DFT results

At the r²SCAN + SOC level, tetragonal Fe1 Nb2 Pd1 Sn2 [#122] (remark: The undoped crystal's own electrons and holes change the coefficient by 10 μV/K or more up to 10¹⁹ per cm³ at 600 K and up to 10²⁰ at 900 K, and the second set's often at heavier doping and lower temperature too. Those values, of which some even have their sign reversed, hang on the gap, and on giving electrons and holes the same relaxation time. HSE06 gives these bands a gap of 0.81 eV) shows a Seebeck coefficient α at 600 K without doping of -119 uV/K and a Seebeck coefficient α at 900 K without doping of -88 uV/K.

According to r2SCAN, La2CdPtO6 [P21/c] has an electron mass parallel to the b-axis of 1.1 mₑ, an electron effective mass in a direction tilted 10 degrees from the perpendicular to the ab plane of 1.4 mₑ and an electron effective mass along a direction 10° from [100] of 1.7 mₑ.

According to r2SCAN, tetragonal Bi3 Ge1 Pd4 Sr2 [#115] has a free-carrier plasma energy without interband screening of 4.33 eV, a minimum Drude plasma frequency over polarization directions of 2.76 eV, a lowest plasmon frequency of 11.04 eV, a localised surface plasmon Q factor (−ε_1/ε_2) for 633 nm light of 1.0, a solar absorptance of an opaque sample of 39 % and a daylight transmission at 10 nm thickness of 56 %.

At the r²SCAN+rVV10 level, rhombohedral Pb5 Se4 Te1 [#166] (under biaxial strain of +2% in the (0001) plane) shows a strain energy of 5.091 meV per atom and an average in-plane stress (tensile positive) of 1.356 GPa.

At the r2SCAN level, tetragonal Pd4 Sn1 Sr2 Zn3 [#115] shows a number of electrons in occupied 5p states per Sn atom of 3.2 and an occupied Sn 5p band centre relative to E_F of -2.99 eV.

At the r²SCAN+rVV10 with HSE06 band edges level, F replacing O (FO) in tetragonal I2 K2 O1 Rb2 [#139] (growth conditions giving the lowest defect formation energy) (remark: further charges may be stable) shows a formation energy at the VBM for charge state +1 of -1.60 eV and a formation energy at the VBM for charge state 0 of 0.70 eV.

At the r2SCAN level, tetragonal Au5 Ga4 [#87] shows a Bader partial charge averaged over Au sites of -0.57 e and a Bader partial charge averaged over Ga sites of 0.71 e.

At the HSE06 + SOC level, p-type transport in monoclinic Ag1 Ir1 O8 S2 [#12] shows an absolute Seebeck coefficient S(T = 600 K) at doping level N = 1e+18 cm⁻³ of 778 uV/K, an absolute Seebeck coefficient S(T = 600 K) at doping level N = 1e+19 cm⁻³ of 579 uV/K, an absolute Seebeck coefficient S(T = 600 K) at doping level N = 1e+20 cm⁻³ of 380 uV/K and an absolute Seebeck coefficient S(T = 600 K) at doping level N = 1e+21 cm⁻³ of 179 uV/K.

According to r²SCAN with HSE06 band edges, a missing O atom (VO) in monoclinic Cr2 Ga1 O8 Rb1 [#12] (on the 8j site with fractional coordinates 0.02, 0.25, 0.33) (remark: further charges may be stable) has a 0–0 transition energy for electron capture starting from charge state +2 of 1.91 eV and an emission peak energy for radiative electron capture in charge state +2 of 1.28 eV.

According to r2SCAN, monoclinic Fe1 Nb1 Pt4 [#12] (remark: metallic, and in good metals electrons carry most of the heat) has a B/G of 2.66, a compressional wave velocity of 4.66 km/s, a shear-wave speed c_s of 2.33 km/s, a v_m of 2.62 km/s, a θ_Debye of 315 K and a theoretical minimum κ_L of 0.85 W/(m K).

According to r²SCAN+rVV10, TiPtTe4 [P-3m1] has a N(E) within ~0.4 eV of E_F of 0.501 states/eV per atom.

At the r²SCAN+rVV10 level, the (110) facet of chalcopyrite CuAlTe2 shows a surface semi-local DFT ionization potential (IP) of 4.99 eV and a surface electron affinity (semilocal DFT) of 3.31 eV.

According to PBEsol+SOC, hexagonal B1 Pt1 [#194] has a lowest q = 0 optical phonon frequency ν_opt (minus sign if imaginary) of 119.4 cm^-1.

At the r2SCAN level, ScCuGe [P-62m] shows a plasma frequency of 1.9 eV, a ⟨v_F²⟩^(1/2) of 0.38 ×10⁶ m/s, a logarithmic average phonon frequency ω_log of 20 meV, a λ-weighted rms phonon frequency √⟨ω²⟩ of 24 meV, an electron-phonon coupling constant λ times mean square phonon energy of 61 meV² and a phonon energy at which the cumulative electron-phonon coupling λ(ω) reaches half its total of 22 meV.

According to PBEsol, orthorhombic Si1 Sn1 [#69] (ε_biax = +1.6% in the (010) plane, all other strains zero) has a strain energy of 5.526 meV per atom and an average in-plane stress (tensile positive) of 2.042 GPa.

At the r2SCAN level, monoclinic Ag3 Ge1 P7 [#11] (600 K) shows a lattice component of thermal conductivity (κ_l) of 1.2 W/(m K), a lattice contribution to thermal conductivity in the isotopically pure limit of 1.2 W/(m K), a κ_ph with boundary scattering for 100 nm grains of 0.90 W/(m K), a lattice heat diffusivity of 0.56 mm²/s, a constant-volume heat capacity of 2.08 MJ/(m³ K) and a heat-capacity-weighted anharmonic linewidth-to-frequency ratio in percent of 4.8.